DFT results

Q: What does r2SCAN give for CrFeCoAg (space group F-43m) (remark: another spin order may be lower)?
A: The net moment is 8.30 μB per formula unit.